Computed values

crystalline Ta3Hf on amorphous HfO2 with 4.5 O/nm² between them was studied in r2SCAN (remark: a learned potential made the glass), where its work function of the separated electrode equals 4.308 eV and its rigid work of separation equals 2.887 J m-2.
Within r2SCAN+rVV10 with HSE06 band edges, a film of cubic CdTe(111)B on monoclinic BaO₂H₂(101̄) is found to have a band offset VBM(CdTe) − VBM(BaO₂H₂) of 2.07 eV and a band offset CBM(CdTe) − CBM(BaO₂H₂) of -3.12 eV.
CdGe₂Br₆ (C2/m, monoclinic) was studied in r2SCAN+rVV10, where its CBM effective mass equals 0.48 m_0.
Within r2SCAN, Sr3Sc2O6 (I4/mmm) is found to have a Raman shift Δν̃ of the most intense peak of 681 cm^-1, an area percentage of the strongest Raman peak of 25, an absolute Raman scattering efficiency of the strongest line of 87 ×10⁻⁹ per cm per sr, a total Raman scattering efficiency of 350 ×10⁻⁹ per cm per sr and a directionally averaged high-frequency permittivity of 3.74.
Within r2SCAN+rVV10, trigonal Mg₄Nb₂O₉(0001) covered by hexagonal Hf₂S(0001) (remark: this method failed a lab check: work of separation) is found to have an ideal work of separation (W_sep) of 2.63 J m-2.
Within r2SCAN, Pd₃PtCu₁₂ (P4/mmm, tetragonal) is found to have an average volume of palladium atoms by Bader partitioning of 15.6 Å^3, an average volume of platinum atoms by Bader partitioning of 17.6 Å^3 and an average volume of copper atoms by Bader partitioning of 11.2 Å^3.
Electrons in L12 YAl₃ was studied in HSE06 with spin–orbit coupling, where its S (600 K, doping 1e+18 cm⁻³) equals 1 uV/K, its S (600 K, doping 1e+19 cm⁻³) equals 1 uV/K, its S (600 K, doping 1e+20 cm⁻³) equals 1 uV/K and its S (600 K, doping 1e+21 cm⁻³) equals 1 uV/K.
Within r2SCAN+rVV10, CaMgSnAs₂ (Cmc2₁, orthorhombic) is found to have a Mg–As nearest-neighbor distance of 2.59 Å, a Sn–As nearest-neighbor distance of 2.78 Å and a Ca–As nearest-neighbor distance of 2.98 Å.
Fr₂Te₅ (C2/m, monoclinic) was studied in r2SCAN+rVV10, where its average volume of francium atoms by Bader partitioning equals 43.8 Å^3 and its average volume of tellurium atoms by Bader partitioning equals 42.9 Å^3.
The (001) surface of Y2HfIr3 (P4/mmm) (ending in half a plane of Y over Ir) was studied in r2SCAN, where its averaged surface energy E_surf equals 1.78 J m-2 and its average tensile surface stress (τ_11 + τ_22)/2 equals 3.5 N/m.
Within r2SCAN+rVV10, C6H12O12·2H2O (P-1) is found to have a hole eff. mass (13° from c) of 1.2 m_0, a m_h* (2° from a) of 2.1 m_0 and an effective mass of holes at 7° to the ac-plane normal of 3.9 m_0.
Within r2SCAN+rVV10, KNaBeBr4 (P21/m) is found to have an average volume of potassium atoms by Bader partitioning of 21.8 Å^3, an average volume of sodium atoms by Bader partitioning of 10.1 Å^3, an average volume of beryllium atoms by Bader partitioning of 2.1 Å^3 and an average volume of bromine atoms by Bader partitioning of 40.1 Å^3.
Within r2SCAN+rVV10, RbNa₂Te₂ (P2₁/m, monoclinic) is found to have an absorption cross section per particle volume (C_abs/V) for a small sphere immersed in water, 400 to 700 nm of 2.9 μm²/μm³ and an absorption cross section per particle volume (C_abs/V) for a small sphere immersed in water, 700 to 1350 nm of 9.2 μm²/μm³.
Within r2SCAN+rVV10 with HSE06 band edges, an indium dopant on a cadmium site in AgCuCdGeSe₄ (I4̄, tetragonal) (in the growth limit that most favours this defect) is found to have a midgap formation energy of 0.25 eV.
Within r2SCAN+SOC, LaRh₂Pt₃ (Cmmm, orthorhombic) is found to have an electronic DOS in a window of about ±0.2 eV centered on the Fermi energy of 0.685 states/eV per atom.
Within r2SCAN+rVV10, ZrTe₄ (P4/mcc, tetragonal) is found to have a % change in a per 1% change in cell volume of 0.28 and an axial strain ε_c (%) at a volume strain of 1% of 0.43.
Within r2SCAN, the (010) surface plane of Ba₂VN₃ (Cmce, orthorhombic) (terminated by Ba over N, from the bulk band edges) is found to have a CBM depth below vacuum of 0.25 eV.
Within PBEsol, Fe₅Ge₇ (I4mm, tetragonal) is found to have a formation energy per atom of -0.14 eV per atom.
Within r2SCAN+rVV10, RbLi(NH₂)₂ (Pnma, orthorhombic) is found to have a mean on-site force constant Φ_ii of Rb of 41 N/m, a mean on-site force constant Φ_ii of Li of 75 N/m, a mean on-site force constant Φ_ii of N of 496 N/m and a mean on-site force constant Φ_ii of H of 246 N/m.
Within r2SCAN, RbTcF8 (P4/nmm) is found to have a formation energy per atom of -2.23 eV per atom.
Within PBEsol, Ir₂CuZn₄ (Cmmm, orthorhombic) (remark: without LO-TO splitting) is found to have a highest optical phonon frequency at Γ of 263 cm^-1.
Within r2SCAN+rVV10, the (102) surface plane of NbV₃O₁₀ (P4̄m2, tetragonal) (terminated by 2 O (out of NbO₃) over V (out of VO), O, VO (out of VO₃) and 2 O and, on the other side, terminated by 2 O (out of VO₃) over V, O (out of VO), NbO (out of NbO₃) and 2 O) is found to have an averaged surface energy E_surf of 0.34 J m-2 and an average tensile surface stress (τ_11 + τ_22)/2 of 0.9 N/m.
Within r2SCAN+rVV10, hexagonal Ti(101̄0) covered by orthorhombic W₂C(101) is found to have an ideal work of separation (W_sep) of 5.69 J m-2, a smallest cross-interface atomic separation of 1.98 Å and a Φ(W₂C) − Φ(Ti) of 0.31 eV.
AgPdF₃ (P2₁/m, monoclinic) was studied in r2SCAN, where its electron effective mass for density of states calculations equals 2.2 m_0, its effective density of states for electrons at T = 300 K equals 8e+19 cm⁻³, its splitting between the lowest and second-lowest conduction bands equals 0.93 eV, its m_h* equals 2.1 m_0, its m_h* (DOS) equals 5.8 m_0 and its valence band effective density of states N_v at 300 K equals 3.5e+20 cm⁻³.
Within r2SCAN, FrRb3I4 (Cmmm) is found to have a CBM effective mass of 0.34 m_0.
Within r2SCAN+rVV10, SrZnPBr (R3̄m, rhombohedral) is found to have an energy above the convex hull of 59 meV per atom, a cohesive energy (E_coh) of 3.54 eV per atom and a density of 4.28 g cm⁻³.
Within r2SCAN, Cu₂Au₄Al (I4/mmm, tetragonal) is found to have an absorptive part ε_2 of the interband dielectric function averaged from 800 to 2500 nm of 42.
Within r2SCANh, Cu₃SiO₄ (P4/n, tetragonal) is found to have a magnetic moment per atom of 0.00 μ_B/atom.
Co₃BeSi₄ (R3̄m, rhombohedral) was studied in isotropic Eliashberg theory in r2SCAN, where its superconducting critical temperature T_c (isotropic Migdal–Eliashberg, r2SCAN) equals 0.4 K.
Li2Cu2SiTe3Se (Pnma) was studied in r2SCAN, where its shear modulus of elasticity equals 20 GPa and its modulus of elasticity in tension equals 51 GPa.
Within r2SCAN, FrTcO₄ (I4₁/amd, tetragonal) is found to have an electron effective mass for density of states calculations of 3.2 m_0, an effective density of states for electrons at T = 300 K of 1.4e+20 cm⁻³, a splitting between the lowest and second-lowest conduction bands of 0.00 eV, a m_h* of 7.5 m_0, a m_h* (DOS) of 12 m_0 and a valence band effective density of states N_v at 300 K of 1.1e+21 cm⁻³.
Zr₂Ir (I4/mmm, tetragonal) was studied in HSE06, where its mean atomic volume equals 19.1 Å^3/atom.